Simulation summary

With r2SCAN, we obtain for Nb6SnBi [Pm-3] a single-crystal elastic constant C11 of 268 GPa, a single-crystal elastic constant C12 of 120 GPa and a single-crystal elastic constant C44 of 42.4 GPa.
Calculations on CaCl2·6H2O [P321] with r2SCAN+rVV10 and r2SCAN yield a single-crystal elastic constant C11 of 50.7 GPa, a single-crystal elastic constant C12 of 30.4 GPa, a single-crystal elastic constant C13 of 14.9 GPa, a single-crystal elastic constant C33 of 38.3 GPa, a single-crystal elastic constant C44 of 14.5 GPa and a single-crystal elastic constant C14 of -1.0 GPa.
With r2SCAN+rVV10, we obtain for C<sub>6</sub>H<sub>22</sub>Cl<sub>4</sub>N<sub>2</sub>Sn [P-1, no. 2] a single-crystal elastic constant C44 of 7.7 GPa, a single-crystal elastic constant C55 of 9.0 GPa, a single-crystal elastic constant C66 of 7.2 GPa, a single-crystal elastic constant C14 of 1.3 GPa, a single-crystal elastic constant C15 of -1.2 GPa and a single-crystal elastic constant C16 of 0.3 GPa.
Calculations on Ni2V3W(PO4)6 [P1] with r2SCAN+U yield a single-crystal elastic constant C24 of -1.2 GPa, a single-crystal elastic constant C25 of 2.1 GPa, a single-crystal elastic constant C26 of -18.6 GPa, a single-crystal elastic constant C34 of -14.0 GPa, a single-crystal elastic constant C35 of -20.8 GPa and a single-crystal elastic constant C36 of -4.3 GPa.